At the OFR2 level, HNZr (space group P4₂22, #93) shows a unit-cell volume (Z = 4) of 132.0 Å³ and a volume per atom of 11.00 Å³.
According to r2SCAN, BaH₈IrMg₂ (space group Pmmm, #47) has a volume of the unit cell (12 atoms) of 139.6 Å³.
At the SevenNet-0 (machine-learned potential) level, CCr₂NTi₄ (space group P3̄m1, #164) shows a unit cell volume (8 atoms) of 99.91 Å³.
According to r2SCAN, F₉Pb₃Rb₂Tl (space group P3c1, #158) has a volume of the conventional unit cell (30 atoms) of 605.4 Å³ and a volume per atom of 20.18 Å³.
At the PET-OMat-S (machine-learned potential) level, AgAu₂Cu₂Pd₂ (space group C2/m, #12) shows a unit cell volume (Z = 2) of 216.0 Å³ and a volume per atom of 15.43 Å³.
At the PBEsol level, RuCuAl2 (space group P4/mmm) shows a unit cell volume (4 atoms) of 52.19 Å³.
At the PBEsol level, SSeSn₄Te₂ (space group Pm, #6) shows a unit cell volume of 226.1 Å³, a number of formula units Z of 1 and a volume per atom of 28.27 Å³.
According to r2SCAN, ScMoFe4 (space group F-43m) has a unit cell volume (24 atoms) of 328.8 Å³.
At the r2SCAN level, AuGa₄Zn₄ (space group I4/mmm, #139) shows a unit cell volume (18 atoms) of 288.7 Å³.
At the r2SCAN level, Ge₃Pd₂Sc₂ (space group Cmcm, #63) shows a conventional cell volume of 491.4 Å³ and a number of atoms in the cell of 28.
At the rev-vdW-DF2 level, GaGeSb₃Te₇ (space group P3m1, #156) shows a unit-cell volume of 364.8 Å³ and a number of atoms in the cell of 12.
At the HSE06 level, CdO₆Sr₂Zn₃ (space group C2, #5) shows a cell volume of 313.3 Å³ and a number of formula units Z of 2.